First-principles data

[PBEsol+DMFT] Ta3Fe8Sn (#160): Sommerfeld parameter γ = 130.7 mJ/(mol K²)
[r²SCAN] Ti2Cr4Zn3C3 (C2/c): E_hull = 85 meV/atom, atomisation energy per atom = 4.50 eV atom⁻¹, DOS at the Fermi level = 0.27 per eV per atom, unenhanced Sommerfeld coefficient γ = 7.7 mJ/(mol K²), density ρ = 6.20 g/cm^3
[r²SCAN] BaNi2Al9 (#191): E_hull = 0.0 meV/atom, atomisation energy per atom = 4.04 eV atom⁻¹, DOS at the Fermi level = 0.32 per eV per atom, unenhanced Sommerfeld coefficient γ = 9.2 mJ/(mol K²), density ρ = 3.86 g/cm^3 [measured: density = 3.8 g/cm³ (single crystal, measured density)]
[r²SCAN] TiRhPdGa (#119): E_hull = 6 meV/atom, atomisation energy per atom = 5.08 eV atom⁻¹, DOS at the Fermi level = 0.22 per eV per atom, unenhanced Sommerfeld coefficient γ = 2.12 mJ/(mol K²), density ρ = 9.44 g/cm^3